crystal, symmetry, functional, result
MgPd₂Si, "Cmcm, no. 63", DFT-r2SCAN, 44 component of the elastic stiffness tensor in Voigt notation 62.7 GPa; 55 component of the elastic stiffness tensor in Voigt notation 67.6 GPa; 66 component of the elastic stiffness tensor in Voigt notation 63.6 GPa
CaNiP₂O₇, "P1̄, no. 2", r²SCAN+U, 44 component of the elastic stiffness tensor in Voigt notation 44.7 GPa; 55 component of the elastic stiffness tensor in Voigt notation 69.2 GPa; 66 component of the elastic stiffness tensor in Voigt notation 52.5 GPa; 14 component of the elastic stiffness tensor in Voigt notation 5.3 GPa; 15 component of the elastic stiffness tensor in Voigt notation -5.4 GPa; 16 component of the elastic stiffness tensor in Voigt notation -5.7 GPa
Ni₉CuSb₂, "P4/mmm, no. 123", DFT-r2SCAN, 11 component of the elastic stiffness tensor in Voigt notation 285 GPa; 12 component of the elastic stiffness tensor in Voigt notation 135 GPa; 13 component of the elastic stiffness tensor in Voigt notation 153 GPa; 33 component of the elastic stiffness tensor in Voigt notation 263 GPa; 44 component of the elastic stiffness tensor in Voigt notation 107 GPa; 66 component of the elastic stiffness tensor in Voigt notation 93.9 GPa
C₁₈H₁₆N₁₄O₂Zn, "P1̄, no. 2", r²SCAN+rVV10, 24 component of the elastic stiffness tensor in Voigt notation 31.0 GPa; 25 component of the elastic stiffness tensor in Voigt notation 7.4 GPa; 26 component of the elastic stiffness tensor in Voigt notation -1.5 GPa; 34 component of the elastic stiffness tensor in Voigt notation 30.4 GPa; 35 component of the elastic stiffness tensor in Voigt notation 12.1 GPa; 36 component of the elastic stiffness tensor in Voigt notation 6.6 GPa
LiMgInMo3O12, P-1, DFT-r2SCAN, 45 component of the elastic stiffness tensor in Voigt notation -2.7 GPa; 46 component of the elastic stiffness tensor in Voigt notation -0.2 GPa; 56 component of the elastic stiffness tensor in Voigt notation -1.5 GPa
Ca₄Au₅Si₃, "Cm, no. 8", DFT-r2SCAN, 44 component of the elastic stiffness tensor in Voigt notation 40.2 GPa; 55 component of the elastic stiffness tensor in Voigt notation 40.9 GPa; 66 component of the elastic stiffness tensor in Voigt notation 39.6 GPa; 15 component of the elastic stiffness tensor in Voigt notation -7.0 GPa; 25 component of the elastic stiffness tensor in Voigt notation -18.5 GPa; 35 component of the elastic stiffness tensor in Voigt notation -4.2 GPa
Cu₂Au₅Zn, "I4/mmm, no. 139", DFT-r2SCAN, 11 component of the elastic stiffness tensor in Voigt notation 174 GPa; 12 component of the elastic stiffness tensor in Voigt notation 135 GPa; 13 component of the elastic stiffness tensor in Voigt notation 144 GPa; 33 component of the elastic stiffness tensor in Voigt notation 164 GPa; 44 component of the elastic stiffness tensor in Voigt notation 43.2 GPa; 66 component of the elastic stiffness tensor in Voigt notation 22.6 GPa
TiMoAs₄, "Cm, no. 8", DFT-r2SCAN, 46 component of the elastic stiffness tensor in Voigt notation 12.5 GPa
Sr₅In₅Sn, "P6̄m2, no. 187", DFT-r2SCAN, 11 component of the elastic stiffness tensor in Voigt notation 54.9 GPa; 12 component of the elastic stiffness tensor in Voigt notation 23.6 GPa; 13 component of the elastic stiffness tensor in Voigt notation 22.3 GPa; 33 component of the elastic stiffness tensor in Voigt notation 62.3 GPa; 44 component of the elastic stiffness tensor in Voigt notation 15.6 GPa
CsCl-type LuMg, -, DFT-r2SCAN, 11 component of the elastic stiffness tensor in Voigt notation 63.8 GPa; 12 component of the elastic stiffness tensor in Voigt notation 39.7 GPa; 44 component of the elastic stiffness tensor in Voigt notation 53.6 GPa
Ca₂B₂O₅, "P2₁2₁2₁, no. 19", DFT-r2SCAN, 44 component of the elastic stiffness tensor in Voigt notation 50.5 GPa; 55 component of the elastic stiffness tensor in Voigt notation 34.1 GPa; 66 component of the elastic stiffness tensor in Voigt notation 34.4 GPa
Ca₆CrN₅, "P6₃/mcm, no. 193", DFT-r2SCAN, 11 component of the elastic stiffness tensor in Voigt notation 132 GPa; 12 component of the elastic stiffness tensor in Voigt notation 79.7 GPa; 13 component of the elastic stiffness tensor in Voigt notation 38.7 GPa; 33 component of the elastic stiffness tensor in Voigt notation 163 GPa; 44 component of the elastic stiffness tensor in Voigt notation 29.1 GPa
MnTaMoO₆, "P4₂nm, no. 102", r²SCAN+U and HSE06, 11 component of the elastic stiffness tensor in Voigt notation 253 GPa; 12 component of the elastic stiffness tensor in Voigt notation 158 GPa; 13 component of the elastic stiffness tensor in Voigt notation 138 GPa; 33 component of the elastic stiffness tensor in Voigt notation 321 GPa; 44 component of the elastic stiffness tensor in Voigt notation 80.9 GPa; 66 component of the elastic stiffness tensor in Voigt notation 177 GPa
Ca₆Ni₅O₁₅, "P2₁, no. 4", r²SCAN+U and HSE06, 11 component of the elastic stiffness tensor in Voigt notation 175 GPa; 12 component of the elastic stiffness tensor in Voigt notation 74.6 GPa; 13 component of the elastic stiffness tensor in Voigt notation 102 GPa; 22 component of the elastic stiffness tensor in Voigt notation 190 GPa; 23 component of the elastic stiffness tensor in Voigt notation 60.6 GPa; 33 component of the elastic stiffness tensor in Voigt notation 217 GPa
BaSrCa2, Cmcm, DFT-r2SCAN, 11 component of the elastic stiffness tensor in Voigt notation 24.3 GPa; 12 component of the elastic stiffness tensor in Voigt notation 12.6 GPa; 13 component of the elastic stiffness tensor in Voigt notation 3.2 GPa; 22 component of the elastic stiffness tensor in Voigt notation 23.9 GPa; 23 component of the elastic stiffness tensor in Voigt notation 4.5 GPa; 33 component of the elastic stiffness tensor in Voigt notation 29.2 GPa
CaZn₁₁Ge, "C2/m, no. 12", DFT-r2SCAN, 11 component of the elastic stiffness tensor in Voigt notation 105 GPa; 12 component of the elastic stiffness tensor in Voigt notation 46.2 GPa; 13 component of the elastic stiffness tensor in Voigt notation 52.6 GPa; 22 component of the elastic stiffness tensor in Voigt notation 134 GPa; 23 component of the elastic stiffness tensor in Voigt notation 55.5 GPa; 33 component of the elastic stiffness tensor in Voigt notation 137 GPa